magnesium iridium boride (MgIr$_4$B$_4$) (P4$_2$/nmc) was studied in r²SCAN, where its wavelength of the reflectance dip equals 740 nm and its reflectance R(λ$_{dip}$) equals 46 %.

Within r²SCAN, intermetallic Li$_2$Sr$_3$In (P$\bar{3}$m1) is found to have a wavelength of the reflectance dip of 620 nm and a reflectance R(λ$_{dip}$) of 43 %.

Within r²SCAN, intermetallic Sc$_2$Pt (Pnma) is found to have a wavelength of the reflectance dip of 390 nm and a reflectance R(λ$_{dip}$) of 36 %.

Within r²SCAN, yttrium ruthenium aluminum boride (YRu$_2$Al$_2$B) (P4/mmm) is found to have a wavelength of the reflectance dip of 480 nm and a reflectance R(λ$_{dip}$) of 32 %.

barium yttrium selenide (Ba$_2$YSe$_3$) (C2/m) was studied in r2SCAN+rVV10, where its wavelength of the reflectance dip equals 730 nm and its reflectance R(λ$_{dip}$) equals 2 %.

Within r²SCAN, intermetallic V$_2$Ru (C2/m) is found to have a wavelength of the reflectance dip of 580 nm and a reflectance R(λ$_{dip}$) of 59 %.

Within r²SCAN, lanthanum gold aluminum germanide (La$_2$Au$_4$Al$_3$Ge) (P$\bar{4}$m2) is found to have a wavelength of the reflectance dip of 400 nm and a reflectance R(λ$_{dip}$) of 39 %.

Within r²SCAN, Ag3As (Pm-3m) is found to have a wavelength of the reflectance dip of 450 nm and a reflectance R(λ$_{dip}$) of 42 %.

intermetallic SrCo$_4$Al$_8$ (I4/mmm) was studied in r²SCAN, where its wavelength of the reflectance dip equals 550 nm and its reflectance R(λ$_{dip}$) equals 45 %.

intermetallic Mg$_2$Ni$_3$In$_2$ (R3m) was studied in r²SCAN, where its wavelength of the reflectance dip equals 450 nm and its reflectance R(λ$_{dip}$) equals 37 %.

Within r²SCAN, ZrPt2 (Pnma) is found to have a wavelength of the reflectance dip of 480 nm and a reflectance R(λ$_{dip}$) of 46 %.

intermetallic Ba$_2$Pd$_2$Cu (Immm) was studied in r²SCAN, where its wavelength of the reflectance dip equals 540 nm and its reflectance R(λ$_{dip}$) equals 40 %.

intermetallic MgAl$_8$ (I4/mmm) was studied in r²SCAN, where its wavelength of the reflectance dip equals 720 nm and its reflectance R(λ$_{dip}$) equals 81 %.

intermetallic TiPt$_2$Cu$_2$ (C2/m) was studied in r²SCAN, where its wavelength of the reflectance dip equals 430 nm and its reflectance R(λ$_{dip}$) equals 54 %.

Within r²SCAN, intermetallic Mg$_{14}$ZrCu (P$\bar{6}$m2) is found to have a wavelength of the reflectance dip of 480 nm and a reflectance R(λ$_{dip}$) of 73 %.

scandium niobium indium carbide (ScNb$_3$In$_2$C$_2$) (P3m1) was studied in r²SCAN, where its wavelength of the reflectance dip equals 480 nm and its reflectance R(λ$_{dip}$) equals 48 %.

intermetallic CaMgPd$_2$Ga$_2$ (P$\bar{3}$m1) was studied in r²SCAN, where its wavelength of the reflectance dip equals 430 nm and its reflectance R(λ$_{dip}$) equals 35 %.

Within r²SCAN, intermetallic Zr$_3$Ir$_2$Zn (P4/mmm) is found to have a wavelength of the reflectance dip of 410 nm and a reflectance R(λ$_{dip}$) of 40 %.

Within r²SCAN, NiZnAl4 (I41/amd) is found to have a wavelength of the reflectance dip of 640 nm and a reflectance R(λ$_{dip}$) of 28 %.

cubic perovskite PbVO$_3$ was studied in r2SCAN+U, where its wavelength of the reflectance dip equals 400 nm and its reflectance R(λ$_{dip}$) equals 18 %.

Within r²SCAN, intermetallic AgAuZn$_5$ (P4/mmm) is found to have a wavelength of the reflectance dip of 690 nm and a reflectance R(λ$_{dip}$) of 79 %.

Within r²SCAN, palladium tin selenide (PdSnSe$_2$) (Pmn2$_1$) is found to have a wavelength of the reflectance dip of 560 nm and a reflectance R(λ$_{dip}$) of 48 %.

Within r²SCAN, intermetallic LaPt$_2$Zn (R$\bar{3}$m) is found to have a wavelength of the reflectance dip of 550 nm and a reflectance R(λ$_{dip}$) of 48 %.

scandium bismuth telluride (Sc$_2$BiTe) (R3m) was studied in r2SCAN+rVV10, where its wavelength of the reflectance dip equals 470 nm and its reflectance R(λ$_{dip}$) equals 36 %.

intermetallic Ti$_4$Fe$_3$Pt (P4/mmm) was studied in r²SCAN, where its wavelength of the reflectance dip equals 450 nm and its reflectance R(λ$_{dip}$) equals 45 %.

Sc3PbC (Pm-3m) was studied in r²SCAN, where its wavelength of the reflectance dip equals 440 nm and its reflectance R(λ$_{dip}$) equals 41 %.

titanium vanadium silicide (Ti$_2$VSi$_6$) (C222) was studied in r²SCAN, where its wavelength of the reflectance dip equals 460 nm and its reflectance R(λ$_{dip}$) equals 44 %.

Y$_8$CN$_3$S$_4$ (R$\bar{3}$m) was studied in r²SCAN, where its wavelength of the reflectance dip equals 610 nm and its reflectance R(λ$_{dip}$) equals 11 %.

calcium silver aluminum silicide (Ca$_3$AgAl$_3$Si$_2$) (P$\bar{6}$2m) was studied in r²SCAN, where its wavelength of the reflectance dip equals 700 nm and its reflectance R(λ$_{dip}$) equals 49 %.

Within r²SCAN, Ag5InSn (P4/mmm) is found to have a wavelength of the reflectance dip of 510 nm and a reflectance R(λ$_{dip}$) of 62 %.

intermetallic CoPdSn$_4$ (R$\bar{3}$m) was studied in r²SCAN, where its wavelength of the reflectance dip equals 520 nm and its reflectance R(λ$_{dip}$) equals 49 %.

Within r²SCAN, MgNbNiIr (F-43m) is found to have a wavelength of the reflectance dip of 560 nm and a reflectance R(λ$_{dip}$) of 49 %.